Computed values

Sr5Ga6O14 (P2_1/c)
functional: G0W0 from r2SCAN
calculated direct–fundamental quasiparticle gap difference (G₀W₀, electron–hole interaction neglected): 0.02 eV